Computed values

Q: What does r2SCAN+rVV10 give for beta-PbO (Pbcm)?
A: The energy above the convex hull is 0.0 meV/atom, the cohesive energy per atom is 4.24 eV atom⁻¹, the density is 9.64 g cm⁻³ and the ΔEf with SOC is -1.150 eV atom⁻¹.
Experimentally, it has a cohesive energy of 3.4134 eV per atom (yellow, 0 K), a density of 9.66 g/cm³ (yellow) and a formation enthalpy of -218 kJ/mol (298 K, yellow form).